With r2SCAN meta-GGA, we obtain for Al16Ru7Sc6 (Fm-3m, no. 225) a unit-cell volume (Z = 4) of 1868 Å³.